First-principles data

[PET-OMat-S+D3(BJ) (machine-learned potential)] MgGe2O5 in Cmcm: unit cell volume (Z = 4) = 347.2 Å³
[r2SCAN] CaSc8SiS10 in #1: unit cell volume = 406.2 Å³, number of formula units Z = 1, volume per atom = 20.31 Å³